Calculated properties

monoclinic ZnSb2 (P2_1/c), temperature: 300 by r²SCAN -> lattice thermal conductivity in its best direction at 300 K by the Boltzmann equation in r2SCAN 8.56 W/(m K), mean lattice thermal conductivity with one isotope of each element at 300 K by the Boltzmann equation in r2SCAN 6.72 W/(m K), share of the heat-carrying phonons' scattering that is by four-phonon collisions at 300 K by the Boltzmann equation in r2SCAN 10.5 %, free path beyond which half of the heat is carried at 300 K by the Boltzmann equation in r2SCAN 146.4 nm, lattice thermal conductivity along a at 300 K by the Boltzmann equation in r2SCAN 5.77 W/(m K), lattice thermal conductivity along b at 300 K by the Boltzmann equation in r2SCAN 5.78 W/(m K)
monoclinic ordered Sr0.75Ca0.25HfO3 (Pm) by r²SCAN -> lattice thermal conductivity in its best direction at 300 K by the Boltzmann equation in r2SCAN 4.01 W/(m K)
rock-salt InN (Fm-3m) by r²SCAN -> lattice thermal conductivity in its best direction at 300 K by the Boltzmann equation in r2SCAN 14.48 W/(m K)
trigonal BaInGeF (P3m1), temperature: 300, grain: 20 by r²SCAN -> lattice thermal conductivity in its best direction at 300 K by the Boltzmann equation in r2SCAN 1.90 W/(m K), mean lattice thermal conductivity with one isotope of each element at 300 K by the Boltzmann equation in r2SCAN 1.61 W/(m K), share of the heat-carrying phonons' scattering that is by four-phonon collisions at 300 K by the Boltzmann equation in r2SCAN 26.0 %, free path beyond which half of the heat is carried at 300 K by the Boltzmann equation in r2SCAN 14.3 nm, lattice thermal conductivity along a at 300 K by the Boltzmann equation in r2SCAN 1.90 W/(m K), lattice thermal conductivity along b at 300 K by the Boltzmann equation in r2SCAN 1.90 W/(m K)
orthorhombic ordered Ge0.5Si0.5O2 (Cmmm), temperature: 300 by r²SCAN -> lattice thermal conductivity in its best direction at 300 K by the Boltzmann equation in r2SCAN 68.51 W/(m K), mean lattice thermal conductivity with one isotope of each element at 300 K by the Boltzmann equation in r2SCAN 54.96 W/(m K), share of the heat-carrying phonons' scattering that is by four-phonon collisions at 300 K by the Boltzmann equation in r2SCAN 2.3 %, free path beyond which half of the heat is carried at 300 K by the Boltzmann equation in r2SCAN 64.1 nm, lattice thermal conductivity along a at 300 K by the Boltzmann equation in r2SCAN 48.34 W/(m K), lattice thermal conductivity along b at 300 K by the Boltzmann equation in r2SCAN 40.88 W/(m K)
tetragonal ordered Mg0.25Zn0.75Te (I-42m) by r²SCAN -> lattice thermal conductivity in its best direction at 300 K by the Boltzmann equation in r2SCAN 12.77 W/(m K)
Be2SnGeSb4 (I-4) by r²SCAN -> lattice thermal conductivity in its best direction at 300 K by the Boltzmann equation in r2SCAN 23.28 W/(m K)
trigonal GaGeO3 (P-31m) by r²SCAN -> lattice thermal conductivity in its best direction at 300 K by the Boltzmann equation in r2SCAN 30.02 W/(m K)
monoclinic Ba3Sn2P4 (P2_1/c) by r2SCAN+rVV10 -> lattice thermal conductivity in its best direction at 300 K by the Boltzmann equation in r2SCAN 3.00 W/(m K)
monoclinic Al2Si2O7 (C2/c) by r2SCAN+rVV10 -> lattice thermal conductivity in its best direction at 300 K by the Boltzmann equation in r2SCAN 23.03 W/(m K)
monoclinic Nd2MoO6 (C2/c), temperature: 300 by r²SCAN -> lattice thermal conductivity in its best direction at 300 K by the Boltzmann equation in r2SCAN 3.06 W/(m K), mean lattice thermal conductivity with one isotope of each element at 300 K by the Boltzmann equation in r2SCAN 2.67 W/(m K), share of the heat-carrying phonons' scattering that is by four-phonon collisions at 300 K by the Boltzmann equation in r2SCAN 5.8 %, free path beyond which half of the heat is carried at 300 K by the Boltzmann equation in r2SCAN 25.3 nm, lattice thermal conductivity along a at 300 K by the Boltzmann equation in r2SCAN 2.78 W/(m K), lattice thermal conductivity along b at 300 K by the Boltzmann equation in r2SCAN 2.31 W/(m K)